Q: What does PBE+D3(BJ) give for a two-dimensional (2D) nanosheet of 1T-S2Ta (space group P-3m1) (layer count 2)?
A: The cleavage energy E_cl is 0.61 J/m².

Q: What does optB88-vdW give for a two-dimensional (2D) nanosheet of Hf2Se3Te3Zr (space group Cm) (1-layer-thick film)?
A: The cleavage energy E_cl is 0.38 J/m².

Q: What does DFT (LDA) give for a two-dimensional (2D) nanosheet of Bi5SbTe9 (space group Cm) (layer count 2)?
A: The cleavage energy E_cl is 0.29 J/m².

Q: What does PBE+D3(BJ) give for a two-dimensional (2D) nanosheet of ordered In0.5Ga0.5Se (space group P3m1) (1-layer-thick film)?
A: The cleavage energy E_cl is 0.30 J/m².